Formula & Symmetry & Theory & Remark & Result \\
\hline
Sn$_{4}$As$_{3}$ & #166 & vdW-DF-cx & - & cell volume (hexagonal axes, 21 atoms) 522.3 Å³ \\
NbMnRuIr & F-43m & DFT-r2SCAN & - & cell volume (16 atoms) 240.8 Å³; volume per atom 15.05 Å³ \\
Mg$_{6}$Ge$_{2}$Si & #71 & DFT-r2SCAN & - & cell volume V 385.4 Å³; number of atoms in the cell 18 \\
NaMg$_{2}$AlSe$_{4}$ & #121 & vdW-DF2 & - & volume of the conventional unit cell (Z = 2) 447.5 Å³ \\
CsW$_{2}$Cl$_{7}$ & #131 & r2SCAN+U+rVV10 & - & conventional cell volume (Z = 2) 510.4 Å³ \\
KSrBi & P4/nmm & r2SCAN+D4 & - & cell volume V (6 atoms) 273.7 Å³ \\
MnFe3PtNi3 & Cm & SevenNet-0 (machine-learned potential) & not the ground state & volume of the conventional unit cell 189.0 Å³; number of formula units Z 2 \\
ScHfO & #129 & SevenNet-0 (machine-learned potential) & - & volume of the unit cell 91.88 Å³; number of atoms in the cell 6; volume per atom 15.31 Å³ \\
hcp Ag & P63/mmc & EAM (force field) & - & unit cell volume (2 atoms) 34.43 Å³ \\
WCoNi2Si8 & P4mm & GFN1-xTB (tight binding) & doubtful: it relaxed to a cell whose proportions differ from the given one's by over 8% & unit cell volume (12 atoms) 187.2 Å³; volume per atom 15.60 Å³ \\
Li$_{2}$MnCrO$_{4}$ & #12 & r2SCAN+U & - & unit-cell volume 144.3 Å³; number of formula units Z 2 \\
La$_{2}$Al$_{3}$Ga & #25 & OFR2 & - & cell volume 147.1 Å³; number of formula units Z 1 \\